Calculated properties

Compound & Space group & Method & Result \\
\hline
AlScTeS$_{2}$ & P$\bar{3}$m1, no. 164 & HSE06+D3 & volume of the conventional unit cell (Z = 2) 240.1 Å³; volume per atom 24.01 Å³ \\
SnZrS$_{3}$ & Pnma, no. 62 & r²SCAN0 & cell volume V 501.4 Å³; number of atoms in the cell 20 \\
AlYLi$_{6}$O$_{6}$ & R3, no. 146 & r2SCAN & cell volume V (hexagonal axes) 401.9 Å³; number of atoms in the cell 42 \\
Co$_{2}$CaSe$_{4}$ & Fd$\bar{3}$m, no. 227 & PBEsol & unit-cell volume 1160 Å³; number of formula units Z 8 \\
Sn$_{6}$Cu$_{7}$ & R32, no. 155 & r2SCAN & volume of the conventional unit cell (hexagonal axes) 694.6 Å³; number of formula units Z 3 \\
Sr2Ca3Zn2 & C2/m & r2SCAN & cell volume V 511.4 Å³; number of formula units Z 2 \\
NiZnSrO$_{3}$ & Pmc2$_{1}$, no. 26 & r²SCAN+U & volume of the unit cell 876.2 Å³; number of formula units Z 12 \\
Au$_{8}$Sr$_{2}$CaBa & C2/m, no. 12 & r²SCAN+D3(BJ)-ATM & unit cell volume 600.3 Å³; number of atoms in the cell 24; volume per atom 25.01 Å³ \\